Calculations on Sr3V2O3S4 (P63, No. 173) with r2SCAN+U and HSE06 yield an ion-clamped dielectric constant of 4.67, a vibrational part of the static dielectric constant of 8.78, a real part of the refractive index of 2.16, a n_max − n_min of 0.319, a below-gap reflectance of 0.135 and an electronic polarizability of 31.5 Å³ per formula unit.
With r2SCAN+U and PBEsol+U, we obtain for Ca3Mn2Si3O12 (I41/a, No. 88) an ion-clamped dielectric constant of 4.18, a vibrational part of the static dielectric constant of 6.16, a real part of the refractive index of 2.04, a n_max − n_min of 0.022, a below-gap reflectance of 0.118 and an electronic polarizability of 27.0 Å³ per formula unit.
With revPBE+D3, we obtain for AgI (F-43m, No. 216) an ion-clamped dielectric constant of 5.17. In the lab, AgI (F-43m) shows an electronic permittivity of 4.9 (zincblende).
Calculations on RbFe(SeO4)2 (P321, No. 150) with r2SCAN+U and HSE06 (remark: has imaginary modes) yield an ion-clamped dielectric constant of 2.91, a real part of the refractive index of 1.71, a n_max − n_min of 0.052, a below-gap reflectance of 0.068, an electronic polarizability of 17.9 Å³ per formula unit and a highest polar longitudinal optical phonon frequency of 971 1/cm.